## AgS3ScSr (P2_1/m)
r2SCAN+SOC results
remark: The undoped crystal's own electrons and holes change the coefficient by 10 μV/K or more up to 10¹⁸ per cm³ at 900 K, and the second set's often at heavier doping and lower temperature too. Those values hang on the gap, and on giving electrons and holes the same relaxation time. r2SCAN usually makes a gap too narrow. HSE06 gives these bands a gap of 1.61 eV
undoped Seebeck coefficient with scattering by density of states (600 K): -564 μV/K
undoped Seebeck coefficient with scattering by density of states (900 K): -402 μV/K

## Ba2Se3S (P1)
HSE06+SOC results
undoped Seebeck coefficient with scattering by density of states (900 K): -846 μV/K

## ordered Mg0.5Hg0.5Se (R3m)
HSE06+SOC results
undoped Seebeck coefficient with scattering by density of states (600 K): -838 μV/K
undoped Seebeck coefficient with scattering by density of states (900 K): -555 μV/K

## AgIn3Se5 (P1)
r2SCAN+SOC results
remark: The undoped crystal's own electrons and holes change the coefficient by 10 μV/K or more up to 10¹⁸ per cm³ at 900 K, and the second set's often at heavier doping and lower temperature too. Those values hang on the gap, and on giving electrons and holes the same relaxation time. r2SCAN usually makes a gap too narrow. HSE06 gives these bands a gap of 1.28 eV
undoped Seebeck coefficient with scattering by density of states (600 K): -714 μV/K
undoped Seebeck coefficient with scattering by density of states (900 K): -464 μV/K

## CuScTe2 (R3m)
HSE06+SOC results
undoped Seebeck coefficient with scattering by density of states (300 K): 632 μV/K
undoped Seebeck coefficient with scattering by density of states (600 K): 334 μV/K
undoped Seebeck coefficient with scattering by density of states (900 K): 238 μV/K